Simulation summary

Sr-Al compound SrAl4 [I4/mmm] / DFT-r2SCAN / resistivity at 300 K (a): 16 μΩ cm / resistivity at 300 K (c): 62 μΩ cm
HfMnPt6 [P4/mmm] / DFT-r2SCAN / bulk modulus: 236 GPa
Nb3TeAt7 [P3m1] / r²SCAN+rVV10 / field gradient Vzz (Nb): -9.21 ×10²¹ V/m² / field gradient's asymmetry (Nb): 0.01 / quadrupole coupling size (Nb): 71.3 MHz / highest NQR line (Nb): 11.9 MHz / field gradient Vzz (Te): -4.16 ×10²¹ V/m² / field gradient's asymmetry (Te): 0.00
zirconium silicide (Zr2Si) [I4/mcm] / DFT-r2SCAN / resistivity at 300 K: 20.0 μΩ cm [lab value: resistivity = 49.4 μΩ cm (tetragonal)]
RhCaGeSi2 [I4mm] / PET-OMat-S (machine-learned potential) / formation energy: -0.58 eV/atom
Ni4TiZrHfAs4 [Pm] / DFT-r2SCAN / states at Fermi level with spin-orbit coupling: 0.20 per eV per atom
BaCaMgSb2 [Cmc21] / r²SCAN with spin–orbit coupling (remark: The undoped crystal's own electrons and holes change the coefficient by 10 μV/K or more up to 10¹⁸ per cm³ at 600 K and up to 10¹⁹ at 900 K, and the second set's often at heavier doping and lower temperature too. Those values hang on the gap, and on giving electrons and holes the same relaxation time. r2SCAN usually makes a gap too narrow. HSE06 gives these bands a gap of 0.63 eV) / undoped Seebeck coefficient (a, 300 K): -650 μV/K / undoped Seebeck coefficient (a, 600 K): -395 μV/K / undoped Seebeck coefficient (a, 900 K): -306 μV/K / undoped Seebeck coefficient (b, 300 K): 141 μV/K / undoped Seebeck coefficient (b, 600 K): 36 μV/K
Sr-Rh-Zn compound SrRh4Zn8 [I4/mmm] / DFT-r2SCAN / width of hyperbolic range: 0.00 eV / mean interband ε2 from 800 to 2500 nm: 29
Y3Si5 on 4H-SiC(000-1) / r²SCAN with HSE06 band edges (remark: this method failed its lab check) / electron barrier: 2.16 eV / hole barrier: 0.98 eV
Mn7Ni8Al5 [P4/mmm] / DFT-r2SCAN / theoretical band gap: 0.00 eV
CaCo2GeP [I4mm] / DFT-r2SCAN / volume: 15.0 Å³/atom
Bi2Ge3S6 [R3m] / r²SCAN+rVV10 / interband onset: 0.37 eV / sunlight absorbed by an opaque piece: 56 % / daylight through a 10 nm film: 25 % / width of hyperbolic range: 0.00 eV / mean interband ε2 from 800 to 2500 nm: 9.4
niobium cobalt boride (NbCo2B2) [I4/mmm] / DFT-r2SCAN / bulk modulus: 300 GPa
W3Al4Ge2 [C2] / DFT-r2SCAN / plasma frequency: 2.85 eV / rms Fermi velocity: 4.10 ×10⁵ m/s / resistivity times mean free path: 27.5 ×10⁻¹⁶ Ω m² / lowest plasma frequency: 2.23 eV / highest plasma frequency: 3.62 eV / resistivity times mean free path along best axis: 17.7 ×10⁻¹⁶ Ω m²
lead magnesium chloride (PbMg3Cl8) [R-3m] / DFT-HSE06 / theoretical least direct gap: 5.32 eV / theoretical band gap with spin-orbit coupling: 4.20 eV / theoretical least direct gap with spin-orbit coupling: 4.67 eV
8H-BaMnO3 [P63/mmc] / r²SCAN+U and HSE06 / electronic permittivity: 5.04 / ionic permittivity: 18.0 / refractive index: 2.25 / birefringence: 0.377 / reflectance below the gap: 0.147 / electronic polarisability: 9.01 Å³ per formula unit
Zr-Fe-Pt compound Zr2FePt [Pmma], double counting: fixed, bands: pbesol, kelvin: 600 / PBEsol+DMFT at 600 K with a fixed double counting / magnetic ions' share of the states at the poorer edge of the gap by DMFT, taken as 0 if there is no gap or a wide band sets it: 0.00 %
ZrCu2TeSeS [C2/m], holes / r²SCAN with spin–orbit coupling (remark: The undoped crystal's own electrons and holes change the coefficient by 10 μV/K or more up to 10¹⁹ per cm³ at 600 K and up to 10¹⁹ at 900 K, and the second set's often at heavier doping and lower temperature too. Those values hang on the gap, and on giving electrons and holes the same relaxation time. r2SCAN usually makes a gap too narrow. HSE06 gives these bands a gap of 0.70 eV) / Seebeck coefficient at 900 K (doping 1e+18 per cm³): 130 μV/K / Seebeck coefficient at 900 K (doping 1e+19 per cm³): 172 μV/K / Seebeck coefficient at 900 K (doping 1e+20 per cm³): 149 μV/K / Seebeck coefficient at 900 K (doping 1e+21 per cm³): 53 μV/K
Bi6TiO16P2 [C2] / DFT-r2SCAN / spontaneous polarisation: 35.0 μC/cm² / switching barrier upper bound: 12.8 meV/atom / polar well depth upper bound: 12.8 meV/atom / ideal switching field upper bound: 6.7 MV/cm / non-polar reference's energy above the crystal: 12.8 meV/atom
Bi2Sr5OS [P4/mmm] / r²SCAN with spin–orbit coupling (remark: The undoped crystal's own electrons and holes change the coefficient by 10 μV/K or more up to 10¹⁸ per cm³ at 900 K, and the second set's often at heavier doping and lower temperature too. Those values hang on the gap, and on giving electrons and holes the same relaxation time. r2SCAN usually makes a gap too narrow) / undoped conductivity over relaxation time (a, 600 K): 0.0041 ×10¹⁸ per Ω m s / undoped conductivity over relaxation time (a, 900 K): 0.074 ×10¹⁸ per Ω m s / undoped conductivity over relaxation time (c, 600 K): 0.00060 ×10¹⁸ per Ω m s / undoped conductivity over relaxation time (c, 900 K): 0.013 ×10¹⁸ per Ω m s
strontium tantalum oxide (Sr4Ta2O9) [P-3c1] / DFT-r2SCAN / mean Bader basin volume (Sr): 17.2 Å³ / mean Bader basin volume (Ta): 9.5 Å³ / mean Bader basin volume (O): 15.7 Å³
In-Ga compound In7Ga5 [Pmm2] / DFT-r2SCAN / plasma frequency: 8.74 eV / rms Fermi velocity: 12.7 ×10⁵ m/s / resistivity times mean free path: 8.63 ×10⁻¹⁶ Ω m² / lowest plasma frequency: 7.93 eV / highest plasma frequency: 9.19 eV / resistivity times mean free path along best axis: 7.89 ×10⁻¹⁶ Ω m²
MgBa2C6O6N6 [R-3], point defect Li_{Mg}, in equilibrium with the phases into which the crystal would decompose / r²SCAN with HSE06 band edges (remark: further charges may be stable) / formation energy with Fermi level in mid gap: 0.82 eV
Pr4K5Si4O16F [I-4] / DFT-r2SCAN / formation energy: -3.15 eV/atom